LuNiGa in Pnma by r²SCAN → modulus of rigidity 37.1 GPa, elastic modulus 100 GPa, Poisson's ratio 0.35, calculated density 10 g/cm³, inverse volume compressibility 109 GPa, universal anisotropy 0.87
NaAuBr₄·2H₂O in Pnma by HSE06 → theoretical 1L band gap 2.39 eV
CuNi₂Co₂ in P-3m1 by r²SCAN (remark: the magnetic order is undecided) → largest atom-resolved magnetic moment 1.93 Bohr magnetons, magnetization 0.00 T, absolute DOS spin polarization at E_F 0.00 %, energy of the lowest non-ferromagnetic order relative to the ferromagnetic state 0.0 meV per magnetic atom
BiMgSr₂P in Cmc2₁ by r2SCAN+rVV10 → abs(C_Q) for Bi 193 MHz, Bi NQR frequency ν_NQR (highest line) 30.2 MHz, zz component of the P electric-field-gradient tensor in its principal axis system 3.04 ×10²¹ V/m², η of the EFG at P 0.06